AgInScSn (Pmmm, No. 47) | r2SCAN | unit cell volume (Z = 1): 84.72 Å³ | volume per atom: 21.18 Å³
Ga4HfMo2Ti5 (C2/m, No. 12) | PET-OMAD-S (machine-learned potential) | unit cell volume: 377.1 Å³ | number of formula units Z: 2 | volume per atom: 15.71 Å³